Calculated properties

Q: What does r2SCAN+U give for KLiMn(CO3)(PO4) (No. 4)?
A: The CBM effective mass is 1.40 mₑ.

Task: estimate the r²SCAN result for RbKPdH2 (No. 107).
Answer: CBM effective mass 0.35 mₑ

Q: What does TASK give for K3H2Br (P-3m1)?
A: The CBM effective mass is 0.59 mₑ.

Task: estimate the GGA-PBEsol result for ZnAl4Sb4S (No. 160).
Answer: CBM effective mass 0.13 mₑ